Calculations on A15 Mo3Al with r2SCANh yield a volume of the unit cell of 119.8 Å³ and a number of formula units Z of 2. With PET-OMat-S (machine-learned potential), we obtain for InAl3B2As6 [P3m1] a unit-cell volume (12 atoms) of 253.7 Å³. Calculations on KNbO3 [R-3] with DFT-r2SCAN yield a volume of the unit cell (hexagonal axes) of 456.1 Å³ and a number of formula units Z of 6. Calculations on ZnSiAs2 [R3m] with DFT-HSE06 yield a conventional cell volume (hexagonal axes) of 264.0 Å³, a number of formula units Z of 3 and a volume per atom of 22.00 Å³. With DFT-r2SCAN, we obtain for α-cristobalite GeO2 (remark: doubtful: two programs disagree under PBEsol) a cell volume V (Z = 4) of 176.6 Å³ and a volume per atom of 14.72 Å³. Calculations on Heusler Ni2NbGa [Fm-3m] with revPBE yield a unit cell volume (Z = 4) of 218.2 Å³. With DFT-r2SCAN, we obtain for the Ba-Ca-Cu-In compound BaCa2Cu2In2 [R-3m] a unit cell volume (hexagonal axes, Z = 3) of 616.9 Å³ and a volume per atom of 29.38 Å³. Calculations on Ge3Si5C8 [P3m1] with PET-MAD-S 1.6 (machine-learned potential) yield a unit cell volume (16 atoms) of 175.0 Å³ and a volume per atom of 10.94 Å³. Calculations on the magnesium telluride MgTe [R3m] with DFT-PBEsol yield a cell volume V (hexagonal axes) of 601.4 Å³ and a number of formula units Z of 9. Calculations on the lithium magnesium gallium hydride LiMgGaH6 [P2/c] with DFT-r2SCAN yield a volume of the conventional unit cell of 182.3 Å³, a number of formula units Z of 2 and a volume per atom of 10.13 Å³. Calculations on Au2HgGeS2Te2 [C2] with optB88-vdW yield a volume of the conventional unit cell (16 atoms) of 464.6 Å³. Calculations on the Li-Nb-Rh-Ga compound LiNbRhGa [F-43m] with r2SCAN0 yield a unit-cell volume of 222.4 Å³ and a number of formula units Z of 4. With DFT (LDA), we obtain for TiMn2 [P63/mmc] a unit cell volume (12 atoms) of 141.7 Å³. Calculations on Pb3Zn2Se2Te3 [Imm2] with DFT-r2SCAN yield a unit cell volume of 707.4 Å³ and a number of formula units Z of 2. With PET-OMat-S (machine-learned potential), we obtain for PtNi2Al3 [P4/mmm] a conventional cell volume (Z = 1) of 77.53 Å³. With DFT-r2SCAN, we obtain for the indium gallium nitride InGa7N8 [Cm] a cell volume V of 380.8 Å³, a number of formula units Z of 2 and a volume per atom of 11.90 Å³.